{"formula": "Si(001)/PtSi(001) heterointerface with Se atoms occupying Si sites", "case": "incorporated dose: 0.84x10^14 at/cm2", "xc": "HSE06", "remark": "an idealized interface; the same calculation in r2SCAN failed its lab check", "Schottky barrier height for electrons, φBn [eV]": 0.62, "SBH for holes [eV]": 0.53}
{"formula": "Ni2B/O-terminated diamond(100)", "xc": "r2SCAN with HSE06 band edges", "remark": "this method failed its lab check", "electron Schottky barrier [eV]": 2.68, "hole Schottky barrier [eV]": 2.61}
{"formula": "film of Ni2Si(001) on Ba3W2O9(01-12)", "xc": "r2SCAN+rVV10 with HSE06 band edges", "remark": "this method failed a lab check: a barrier's change between two metals on one substrate", "electron Schottky barrier [eV]": 1.06, "hole Schottky barrier [eV]": 3.86}
{"formula": "YCu2/GaN(10-10)", "xc": "r2SCAN with HSE06 band edges", "remark": "this method failed its lab check", "electron Schottky barrier [eV]": 0.85, "hole Schottky barrier [eV]": 2.31}
{"formula": "film of In(101) on CdGeAs2(101)", "xc": "r2SCAN+rVV10 with HSE06 band edges", "remark": "this method failed a lab check: a barrier's change between two metals on one substrate", "electron Schottky barrier [eV]": 0.04, "hole Schottky barrier [eV]": 0.41}
{"formula": "film of V3B2(100) on NiO(100)", "xc": "r2SCAN+rVV10 with HSE06 band edges", "remark": "this method failed a lab check: a barrier's change between two metals on one substrate", "electron Schottky barrier [eV]": 2.70, "hole Schottky barrier [eV]": 1.93}
{"formula": "amorphous Si0.6Be0.4O1.6 on GaN", "xc": "r2SCAN with hybrid band edges", "remark": "a learned potential made the glass; this method failed a lab check: barrier for electrons", "CBO (Si0.6Be0.4O1.6 relative to GaN) [eV]": 4.311}
{"formula": "Ir(111)/WS2 monolayer", "xc": "r2SCAN+rVV10 with HSE06 band edges", "remark": "this method failed a lab check: a barrier's change between two contacts, against spectra", "electron Schottky barrier [eV]": 0.836, "hole Schottky barrier [eV]": 1.23}
{"formula": "film of ZrSi2(021) on Sc2S3(001), coincidence cell 2", "xc": "r2SCAN+rVV10 with HSE06 band edges", "remark": "this method failed a lab check: a barrier's change between two metals on one substrate", "electron Schottky barrier [eV]": 0.218, "hole Schottky barrier [eV]": 1.71}
{"formula": "film of Fe2B(101) on YSF(10-10)", "xc": "r2SCAN+rVV10 with HSE06 band edges", "remark": "this method failed a lab check: a barrier's change between two metals on one substrate", "electron Schottky barrier [eV]": 0.866, "hole Schottky barrier [eV]": 2.67}
{"formula": "film of Ti3AlN(100) on YPO4(110), coincidence cell 2", "xc": "r2SCAN+rVV10 with HSE06 band edges", "remark": "this method failed a lab check: a barrier's change between two metals on one substrate", "electron Schottky barrier [eV]": 2.60, "hole Schottky barrier [eV]": 5.27}
{"formula": "film of HfIr3(111) on Ta2O5(100)", "xc": "r2SCAN+rVV10 with HSE06 band edges", "remark": "this method failed a lab check: a barrier's change between two metals on one substrate", "electron Schottky barrier [eV]": 1.22, "hole Schottky barrier [eV]": 3.47}
{"formula": "film of PtTe2(0001) on Y2O3(110)", "xc": "r2SCAN+rVV10 with HSE06 band edges", "remark": "this method failed a lab check: a barrier's change between two metals on one substrate", "electron Schottky barrier [eV]": 3.44, "hole Schottky barrier [eV]": 2.24}
{"formula": "Pa-3 CoS2(100) on Ibam SiS2(010)", "xc": "r2SCAN+rVV10 with HSE06 band edges", "remark": "this method failed a lab check: a barrier's change between two metals on one substrate", "electron Schottky barrier [eV]": 1.33, "hole Schottky barrier [eV]": 2.55}
{"formula": "film of PtSi(011) on rhombohedral GeTe(11-20)", "xc": "r2SCAN+rVV10 with HSE06 band edges", "remark": "this method failed a lab check: a barrier's change between two metals on one substrate", "electron Schottky barrier [eV]": 0.512}
{"formula": "film of Sc5Ge3(0001) on rhombohedral InSe(0001)", "xc": "r2SCAN+rVV10 with HSE06 band edges", "remark": "this method failed a lab check: a barrier's change between two metals on one substrate", "electron Schottky barrier [eV]": 0.687, "hole Schottky barrier [eV]": 0.437}
{"formula": "TiTe2/PdS2 monolayer", "xc": "r2SCAN+rVV10 with HSE06 band edges", "remark": "this method failed a lab check: a barrier's change between two contacts, against spectra", "electron Schottky barrier [eV]": 0.973, "hole Schottky barrier [eV]": 1.264}
{"formula": "TaNi3/ZnO(10-10)", "xc": "r2SCAN with HSE06 band edges", "remark": "this method failed its lab check", "electron Schottky barrier [eV]": -0.13, "hole Schottky barrier [eV]": 2.63}
{"formula": "H as an interstitial at the interface of Y3Si5(0001) on Si(111)", "case": "1.3×10¹⁴ per cm²", "xc": "r2SCAN", "remark": "an idealized interface; this method failed its lab check", "Schottky barrier height for electrons, φBn [eV]": 0.09, "SBH for holes [eV]": 0.69}
{"formula": "film of Nb0.7Ta0.3O2.5 on WS2 monolayer", "xc": "r2SCAN with hybrid band edges", "remark": "a learned potential made the glass; this method failed its lab check", "CBO (Nb0.7Ta0.3O2.5 relative to WS2) [eV]": 0.046, "VBO (barrier for holes) [eV]": 3.114}
{"formula": "film of Nb4AlC3(0001) on RbDyO2(0001)", "xc": "r2SCAN+rVV10 with HSE06 band edges", "remark": "this method failed a lab check: a barrier's change between two metals on one substrate; 4f levels left out", "electron Schottky barrier [eV]": 4.31, "hole Schottky barrier [eV]": 0.72}
{"formula": "P63/mmc Pt2B(0001) on F-43m ZnS(110)", "xc": "r2SCAN+rVV10 with HSE06 band edges", "remark": "this method failed a lab check: a barrier's change between two metals on one substrate", "electron Schottky barrier [eV]": 1.58, "hole Schottky barrier [eV]": 1.82}
{"formula": "P-3m1 Ta2C(01-11) on Pm-3m SrTiO3(110)", "xc": "r2SCAN+rVV10 with HSE06 band edges", "remark": "this method failed a lab check: a barrier's change between two metals on one substrate", "electron Schottky barrier [eV]": 0.03, "hole Schottky barrier [eV]": 3.30}
{"formula": "HfSi2/Si(100), with segregated Zn", "xc": "r2SCAN with HSE06 band edges", "remark": "this method failed its lab check", "electron Schottky barrier [eV]": 0.48, "hole Schottky barrier [eV]": 0.64}